With DFT-r2SCAN, we obtain for cubic Sc4Au3In (Im-3m) a formation energy of -0.76 eV per atom.
With VASP (PBEsol with hybrid band edges), we obtain for Si, doped with 10^20.33 cm⁻³ Ga, grown at 900 °C a log10 p (cm^-3) of 20.32, a thermal ionisation energy of the acceptor of 0.0431 eV, a log₁₀ of the concentration of compensating charges in cm⁻³ of 18.34 and a dopant supersaturation of 0.418 eV.
Calculations on trigonal Ti3Rh2IrAs3 (P3m1) with DFT-r2SCAN yield a formation energy of -1.00 eV per atom.
Calculations on rhombohedral Ti2Ni3Sn2 (R3m) with DFT-PBE yield a density ρ of 7.66 g/cm^3, a cohesive energy Ec of 4.90 eV per atom and a Fermi-level density of states of 0.56 per eV per atom.